Calculated properties

Q: What does r²SCAN give for LaRh3Pb2 (P6/mmm)?
A: The bulk modulus is 124 GPa.

Task: estimate the r²SCAN result for DyOs$_2$Si$_2$ (#139).
Answer: bulk modulus 180 GPa

Q: What does PET-OMAD-S (machine-learned potential) give for As$_4$MoTa$_3$ (#5)?
A: The bulk modulus is 181 GPa.

Task: estimate the r²SCAN result for Au$_2$CuMn (#59).
Answer: bulk modulus 135 GPa

Task: estimate the r²SCAN result for GaRh$_4$Y$_4$ (#12).
Answer: bulk modulus 107 GPa

Q: What does r²SCAN give for LaPt4Zn (P-6m2)?
A: The bulk modulus is 172 GPa.

Q: What does r²SCAN+rVV10 give for C$_{14}$H$_{11}$ClN$_2$O (#2)?
A: The bulk modulus is 14 GPa.

Task: estimate the r²SCAN result for F$_6$NaRhTl$_2$ (#225).
Answer: bulk modulus 52 GPa

Q: What does r²SCAN+rVV10 give for F$_{20}$Pb$_7$Sb$_2$ (#44)?
A: The bulk modulus is 56 GPa.

Q: What does r²SCAN give for AgIn$_4$S$_8$Sn (#160)?
A: The bulk modulus is 68 GPa.

Q: What does GGA-PBEsol give for Hf5Mn4Fe (P4/mmm)?
A: The bulk modulus is 171 GPa.

Task: estimate the r²SCAN result for Co$_4$NbSc (#216).
Answer: bulk modulus 171 GPa

Task: estimate the MACE-MPA-0 (machine-learned potential) result for MnRu$_2$Zn (#166).
Answer: bulk modulus 211 GPa

Q: What does r²SCAN+rVV10 give for antiperovskite OSnSr$_3$?
A: The bulk modulus is 51 GPa.

Task: estimate the r²SCAN result for YMgAu2Ga2 (P-3m1).
Answer: bulk modulus 94 GPa

Task: estimate the r²SCAN result for AlMnV$_2$ (#71).
Answer: bulk modulus 99 GPa

Task: estimate the r²SCAN result for InSc$_2$Zn$_2$ (#127).
Answer: bulk modulus 79 GPa

Task: estimate the r²SCAN result for HfOsSi (#189).
Answer: bulk modulus 236 GPa

Q: What does r²SCAN give for BaHf2N3 (Immm)?
A: The bulk modulus is 163 GPa.

Q: What does r²SCAN give for AgO$_5$SeTa (#57)?
A: The bulk modulus is 85 GPa.

Task: estimate the r²SCAN result for Sc5Ag4Zn (P4/mmm).
Answer: bulk modulus 88 GPa

When NH4Cl (solid, Pm-3m) is measured, the bulk modulus is 17.8 GPa (293 K, cubic, from single-crystal elastic constants).
Q: What does r²SCAN+D3 give for CsCl-type ammonium chloride (#215)?
A: The bulk modulus is 28 GPa.

Q: What does GGA-PBEsol give for AgAl$_4$Cu (#156)?
A: The bulk modulus is 99 GPa.

Q: What does r²SCAN give for Ru$_3$Si (#123)?
A: The bulk modulus is 304 GPa.